Computed values

C15 ZrZn2 in Fd-3m was studied in SCAN, where its cell volume (24 atoms) equals 389.3 Å³.

WHfO5 in I4mm, #107 was studied in SevenNet-l3i5 (machine-learned potential), where its volume of the conventional unit cell (14 atoms) equals 277.8 Å³.

In3CuY in I4mm, #107 was studied in r2SCAN meta-GGA, where its volume of the conventional unit cell (Z = 2) equals 225.9 Å³.

Ge6Sn3SiC6 in Pm, #6 was studied in PET-OMat-S+D3(BJ) (machine-learned potential), where its volume of the conventional unit cell equals 249.0 Å³, its number of atoms in the cell equals 16 and its volume per atom equals 15.56 Å³.

Within MACE-MPA-0 (machine-learned potential), Zr3N4 in I-43d, #220 is found to have a cell volume V (28 atoms) of 457.8 Å³ and a volume per atom of 16.35 Å³.

Within r2SCAN meta-GGA, GaPt2Pd8 in C2/m, #12 is found to have a volume of the conventional unit cell of 326.5 Å³, a number of formula units Z of 2 and a volume per atom of 14.84 Å³.

TlF in Pbcm, #57 was studied in vdW-DF-cx, where its unit cell volume equals 168.3 Å³ and its number of formula units Z equals 4.

zinc-blende SnGe was studied in GFN1-xTB (tight binding), where its unit-cell volume equals 226.2 Å³, its number of formula units Z equals 4 and its volume per atom equals 28.27 Å³.

Within MS2, GaZr2 in I4/mcm, #140 is found to have a volume of the conventional unit cell (12 atoms) of 240.8 Å³.

VZrC2 in R-3m, #166 was studied in MACE-MPA-0 (machine-learned potential), where its unit cell volume (hexagonal axes) equals 131.5 Å³ and its number of formula units Z equals 3.

Co2BiF9 in C2, #5 was studied in r2SCAN+U, where its volume of the unit cell (Z = 2) equals 329.0 Å³.

Within DFT (PBEsol), Zn2SeTe in Cm, #8 is found to have a volume of the unit cell (16 atoms) of 400.3 Å³ and a volume per atom of 25.02 Å³.

Bi2Te3 in R-3m was studied in CHGNet 0.3.0+D3(BJ) (machine-learned potential), where its unit cell volume (hexagonal axes, Z = 3) equals 502.7 Å³.

GeHfO4 in P2_1/c, #14 was studied in DFT (PBEsol), where its cell volume V equals 130.8 Å³ and its number of atoms in the cell equals 12.

Within HSE06 hybrid DFT, K2MgCl2I2 in I4/mmm is found to have a conventional cell volume of 457.8 Å³ and a number of formula units Z of 2.

Within HSEsol, Li2AuP in P63/mmc is found to have a unit cell volume (Z = 2) of 119.0 Å³.

Within DFT (PBE), Ga2Co2Ho in Fddd, #70 is found to have a cell volume of 665.2 Å³ and a number of atoms in the cell of 40.

Within r2SCAN meta-GGA, TaW2B4 in Immm is found to have a unit-cell volume (Z = 2) of 137.2 Å³ and a volume per atom of 9.803 Å³.

Within MACE-MPA-0 (machine-learned potential), TiLaNO2 in I2_12_12_1, #24 is found to have a unit cell volume (20 atoms) of 250.6 Å³.

Within MACE-MPA-0 (machine-learned potential), MnCd2S3 in Imm2, #44 is found to have a unit cell volume (Z = 2) of 298.0 Å³.

AgBC4N4 in P-43m, #215 was studied in DFT (PBEsol), where its cell volume equals 184.1 Å³ and its number of formula units Z equals 1.

Within MACE-MPA-0 (machine-learned potential), Ti2LaO6 in I-42m, #121 is found to have a conventional cell volume of 235.0 Å³ and a number of formula units Z of 2.

Within DFT (PBE), OsPS in P2_1/c, #14 is found to have a unit cell volume of 186.6 Å³ and a number of formula units Z of 4.

Within AM05, Ba6SbB3S12 in P2_1/c, #14 is found to have a volume of the unit cell of 2220 Å³, a number of formula units Z of 4 and a volume per atom of 25.23 Å³.

Within PW91, GaAlSe3 in Cm is found to have a unit cell volume (20 atoms) of 461.3 Å³ and a volume per atom of 23.07 Å³.

Sn4CdZn3Ba4 in Imm2, #44 was studied in r2SCAN meta-GGA, where its conventional cell volume equals 778.8 Å³ and its number of formula units Z equals 2.

Within MS-PBEl, NiRuF6 in R-3, #148 is found to have a volume of the unit cell (hexagonal axes, 24 atoms) of 316.5 Å³.

TlNaTe2 in R-3m, #166 was studied in PET-OMat-S (machine-learned potential), where its unit cell volume (hexagonal axes) equals 392.0 Å³, its number of atoms in the cell equals 12 and its volume per atom equals 32.67 Å³.

chalcopyrite MgSiP2 was studied in DFT (PBE), where its unit cell volume (16 atoms) equals 339.0 Å³.

Within DFT (PBEsol), NbRuBa2O6 in Fm-3m, #225 is found to have a unit cell volume (Z = 4) of 519.2 Å³.

Within r2SCAN meta-GGA, MoTi3 in Immm, #71 is found to have a unit cell volume (Z = 2) of 133.0 Å³.

Within r2SCAN+rVV10, BiAc4Sb3O4 in Cm, #8 is found to have a unit cell volume of 619.7 Å³ and a number of formula units Z of 2.